DFT results

| Compound | Symmetry | Functional | Remark | Result |
|---|---|---|---|---|
| Tl2ThI4Cl2 | C2/m | r2SCAN+rVV10 | - | conventional cell volume (Z = 2) 686.7 Å³; volume per atom 38.15 Å³ |
| Li-Sc-Ta compound Li2ScTa | Pmm2 | PET-MAD-S 1.6 (machine-learned potential) | - | cell volume V 75.46 Å³; number of atoms in the cell 4 |
| lanthanum manganese oxide La2Mn2O5 | Cmcm | r2SCAN+U | - | unit cell volume (Z = 4) 517.0 Å³ |
| Fe3O4 | C2/m | r2SCAN+U | - | unit-cell volume 303.0 Å³; number of atoms in the cell 28; volume per atom 10.82 Å³ |
| yttrium iron germanide YFeGe2 | Cmcm | HSE06 hybrid DFT | - | cell volume 282.0 Å³; number of formula units Z 4; volume per atom 17.62 Å³ |
| Ca4Ta6O19 | I23 | r2SCAN+rVV10 | - | cell volume (58 atoms) 784.2 Å³; volume per atom 13.52 Å³ |
| chalcopyrite ZnGeAs2 | I-42d | r2SCAN meta-GGA | - | cell volume V (16 atoms) 360.5 Å³ |
| Sr-Mg-Pt compound Sr2MgPt2 | Immm | r2SCAN meta-GGA | - | conventional cell volume 246.7 Å³; number of atoms in the cell 10; volume per atom 24.67 Å³ |
| ZnAlInSiN4 | I-4 | r2SCAN meta-GGA | - | unit cell volume 183.4 Å³; number of formula units Z 2 |
| Ni2CuZn | C2/m | HSE06 hybrid DFT | doubtful | volume of the conventional unit cell 96.57 Å³; number of atoms in the cell 8 |
| HfTi2GeO8 | C222 | MACE-MPA-0 (machine-learned potential) | - | volume of the conventional unit cell (24 atoms) 291.1 Å³ |
| CrBe8Ge3Si4P16 | I-4 | r2SCAN meta-GGA | - | unit cell volume (64 atoms) 1092 Å³ |
| magnesium silver indium silicide MgAgInSi | Cm | OFR2 | - | conventional cell volume (Z = 2) 162.6 Å³ |
| YHgCr3O8 | P63mc | PBE+U | - | cell volume 330.7 Å³; number of atoms in the cell 26 |
| PtSc24Te12S23 | Pmm2 | HSEsol | - | conventional cell volume 1449 Å³; number of atoms in the cell 60 |
| ScNiAl2 | Cmcm | r2SCAN meta-GGA | - | volume of the conventional unit cell 252.3 Å³; number of atoms in the cell 16 |
| Ru-Rh compound RuRh4 | R-3m | DFT (PBEsol) | - | cell volume V (hexagonal axes, 15 atoms) 202.0 Å³; volume per atom 13.47 Å³ |
| scandium tantalum sulfide Sc4TaS2 | Cmcm | PET-MAD-S 1.6 (machine-learned potential) | - | unit cell volume (Z = 4) 566.4 Å³ |
| bismuthinite (Bi2S3) | Pnma | MS2 | - | volume of the unit cell (20 atoms) 504.0 Å³; volume per atom 25.20 Å³ |
| magnesium lead mercury sulfide MgPbHg2S4 | Cm | DFT (PBEsol) | - | unit cell volume (Z = 2) 422.1 Å³ |
| Na3InI3Cl3 | P1 | PET-OMAD-S (machine-learned potential) | - | volume of the unit cell (10 atoms) 306.3 Å³; volume per atom 30.63 Å³ |
| C6H4S4 | P2_1/c | HSE06+D3(BJ) | - | unit cell volume (56 atoms) 753.0 Å³ |
| Ni2GeO4 (nickel orthogermanate) | Fd-3m | PET-OMat-S (machine-learned potential) | - | volume of the conventional unit cell (Z = 8) 575.0 Å³; volume per atom 10.27 Å³ |
| ScGaO3 | P63/mmc | HSE06 hybrid DFT | - | unit cell volume 109.8 Å³; number of formula units Z 2 |
| Sr6SeSTe4 | C2/m | MACE-MPA-0 (machine-learned potential) | - | unit cell volume (24 atoms) 840.8 Å³ |
| Y-Sc-In compound YScIn6 | P4/mmm | DFT (PBEsol) | - | cell volume V (8 atoms) 186.2 Å³ |
| cerium hafnium nitride CeHf2N4 | Cmcm | r2SCAN meta-GGA | - | unit cell volume 360.6 Å³; number of atoms in the cell 28; volume per atom 12.88 Å³ |
| C4H20Al4Cl2P2O6 | P-1 | rVV10 | doubtful: the cell isn't fully relaxed | unit cell volume (38 atoms) 420.8 Å³; volume per atom 11.07 Å³ |
| barium titanium niobium oxide Ba2TiNbO6 | P4/mmm | MACE-MPA-0 (machine-learned potential) | - | conventional cell volume 137.9 Å³; number of atoms in the cell 10 |
| Cs2SH2Br4 | I4/mmm | DFT (PBEsol) | - | unit cell volume (Z = 2) 559.3 Å³ |
| Hf-Co-In compound Hf2CoIn | P4/mmm | DFT-LDA | doubtful | volume of the unit cell 69.68 Å³; number of formula units Z 1 |
| scandium nickel boride Sc3Ni20B6 | Fm-3m | r2SCAN meta-GGA | - | cell volume V 1172 Å³; number of formula units Z 4 |